Calculated properties

According to r2SCAN+rVV10, Hf₀.₆₇Zr₀.₂₅Al₀.₀₈O₁.₉₆ glass (remark: a learned potential made the glass) has a glass-limit thermal conductivity at room temperature from Cahill's formula of 0.96 W/m-K, a Cahill–Pohl κ_min in the high-temperature limit of 1.1 W/m-K, a longitudinal sound velocity of 5.06 km/s and a shear wave velocity of 2.58 km/s. At the r2SCAN level, a substitutional F impurity at the O site adjacent to H at an interstitial site in Si₂N₂O [Cmc2₁, orthorhombic] shows an association energy for F_O⁺ + Hᵢ⁺ → (F_O–Hᵢ)²⁺ (positive = bound) of -0.91 eV and an association energy for F_O⁻ + Hᵢ⁻ → (F_O–Hᵢ)²⁻ (positive = bound) of 0.18 eV. At the PBEsol level, ordered PbS₀.₂₅Se₀.₅Te₀.₂₅ [P2/m, monoclinic] ((001) biaxial strain, ε = -1.6%) (remark: without LO-TO splitting) shows a highest Γ-point phonon frequency of 167 cm-1. According to r2SCAN, the (001) surface of CsTl2NbTe4 [I-42m] (13.5 Å film) has a surface EA of 3.6 eV. According to r2SCAN, Al8CO4N4 [P63mc] has a ΔHf of -2.0 eV atom⁻¹. At the r2SCAN+rVV10 level, AgCoAs [P4/nmm, tetragonal] shows a density ρ of 8.86 g/cm3, a formation energy ΔEcp relative to the most competing phases of 180 meV per atom, a cohesion energy of 3.71 eV atom⁻¹ and a DOS at EF of 0.53 per eV per atom. According to HSE06, Zn₄Mg₂S₃Se₃ [P2/m, monoclinic] has a calculated smallest valence-to-conduction band gap at the same k-point of 1.096 eV. At the r2SCAN+rVV10 level, SnCdNa₂Cl₆ [R3, rhombohedral] shows a ΔHf of -1.6 eV atom⁻¹. According to r2SCAN with HSE06 band edges, Ag at an interstitial site in monoclinic Ga₂O₃ has a (3+/2+) charge transition level above the VBM of 0.49 eV, a (3+/2+) charge transition level below the CBM of 3.69 eV, a (2+/+) charge transition level above the VBM of 1.16 eV, a (2+/+) charge transition level below the CBM of 3.02 eV and a (+/0) charge transition level below the CBM of 0.03 eV. According to r2SCAN+rVV10, HgCs₂Br [Cmcm, orthorhombic] has an average volume per atom of 48 Å³ per atom. According to rVV10, ThK₂Br₆ [P3̄1m, trigonal] has a lowest zone-centre optic mode frequency (negative when imaginary) of -25.43 cm-1. According to r2SCAN+rVV10, GdKSe₄ [P4/nbm, tetragonal] has an electron DOS mass mde of 2.5 m₀, a conduction-band effective DOS at room temperature of 9.9e+19 per cm³, a gap to the next-higher conduction band in the same spin channel of 0.21 eV, an effective mass of holes of 0.51 m₀, a hole DOS mass mdh of 1.1 m₀ and a NV (300 K) of 2.9e+19 per cm³.